* tetragonal ScNbRh₂ [P4/mmm]: r²SCAN energy above hull 82 meV/atom, cohesive energy 6.02 eV/atom, states at Fermi level 0.76 per eV per atom, unenhanced Sommerfeld coefficient 7.16 mJ/(mol K²), density 8.88 g/cm³